{"formula": "Ta3Co", "sg": "No. 123", "xc": "hybrid DFT (HSE06)", "bulk modulus B [GPa]": 221}
{"formula": "Th4Sb3Te", "sg": "No. 65", "xc": "DFT (r2SCAN)", "bulk modulus B [GPa]": 83}
{"formula": "Sc2HfPt3", "sg": "No. 71", "xc": "DFT (r2SCAN)", "bulk modulus B [GPa]": 154}
{"formula": "ZrTeO5", "sg": "No. 15", "xc": "DFT (r2SCAN)", "bulk modulus B [GPa]": 204}
{"formula": "RbInBr3", "sg": "P-3", "xc": "r2SCAN+rVV10", "bulk modulus B [GPa]": 15}
{"formula": "MnRuPtAl", "sg": "F-43m", "xc": "DFT (r2SCAN)", "bulk modulus B [GPa]": 206}
{"formula": "YNiSiN", "sg": "P4/nmm", "xc": "DFT-PBEsol", "bulk modulus B [GPa]": 164}
{"formula": "AuC3NH5Cl", "sg": "No. 11", "xc": "r2SCAN+rVV10", "bulk modulus B [GPa]": 13}
{"formula": "La2O2Se", "sg": "P-3m1", "xc": "r2SCAN+rVV10", "bulk modulus B [GPa]": 101}
{"formula": "NiInSb", "sg": "No. 216", "xc": "r2SCAN+rVV10", "bulk modulus B [GPa]": 99}
{"formula": "Cu3TaTeSe2S", "sg": "Cm", "xc": "DFT (r2SCAN)", "bulk modulus B [GPa]": 39}
{"formula": "BaAl3Sn", "sg": "I4mm", "xc": "DFT (r2SCAN)", "bulk modulus B [GPa]": 50}
{"formula": "MgSc2SiS6", "sg": "R-3", "xc": "DFT (r2SCAN)", "bulk modulus B [GPa]": 70}
{"formula": "ZnV2Se4", "sg": "No. 141", "xc": "DFT (r2SCAN)", "bulk modulus B [GPa]": 73}
{"formula": "ScMgPt4Si2", "sg": "No. 38", "xc": "DFT (r2SCAN)", "bulk modulus B [GPa]": 174}
{"formula": "BaCaAu2Ge2", "sg": "P-3m1", "xc": "DFT (r2SCAN)", "bulk modulus B [GPa]": 62}
{"formula": "UFeSi", "sg": "Pnma", "xc": "DFT (r2SCAN)", "bulk modulus B [GPa]": 88}
{"formula": "LiYI4", "sg": "No. 10", "xc": "r2SCAN+D4", "bulk modulus B [GPa]": 12}
{"formula": "SrBiAs", "sg": "No. 11", "xc": "r2SCAN+rVV10", "bulk modulus B [GPa]": 38}
{"formula": "KAu2P2", "sg": "No. 139", "xc": "DFT-PBEsol", "bulk modulus B [GPa]": 83}
{"formula": "Zr3Hf2NbN6", "sg": "No. 156", "xc": "MACE-MPA-0 (machine-learned potential)", "bulk modulus B [GPa]": 267}
{"formula": "Mn3Ta2O8", "sg": "C2/c", "xc": "r2SCAN+U", "bulk modulus B [GPa]": 142}
{"formula": "TlFeF4", "sg": "No. 15", "xc": "r2SCAN+U", "bulk modulus B [GPa]": 37}
{"formula": "LuZr3Al8", "sg": "P3m1", "xc": "PET-OMat-S (machine-learned potential)", "bulk modulus B [GPa]": 105}
{"formula": "Mg2ZnTe3", "sg": "No. 36", "xc": "r2SCAN+rVV10", "bulk modulus B [GPa]": 42}
{"formula": "rock-salt SrSe", "sg": "Fm-3m", "xc": "r2SCAN+rVV10", "bulk modulus B [GPa]": 47, "lab value": "bulk modulus 46.7 GPa (298 K, isothermal)"}
{"formula": "Zn2Ni11O13", "sg": "No. 71", "xc": "r2SCAN+U", "bulk modulus B [GPa]": 209}
{"formula": "RhIr3ZnB3", "sg": "Pmmm", "xc": "DFT (r2SCAN)", "bulk modulus B [GPa]": 263}
{"formula": "CdZn4Se3Te2", "sg": "No. 44", "xc": "DFT-PBEsol", "bulk modulus B [GPa]": 56}
{"formula": "MgIr2In2", "sg": "No. 71", "xc": "DFT (r2SCAN)", "bulk modulus B [GPa]": 140}
{"formula": "SrZn2Y", "sg": "No. 225", "xc": "hybrid DFT (HSE06)", "bulk modulus B [GPa]": 40}
{"formula": "La3Sn4Ge2", "sg": "No. 12", "case": "in the unit cell of La3Al4Ge2", "xc": "MACE-MPA-0 (machine-learned potential)", "bulk modulus B [GPa]": 97}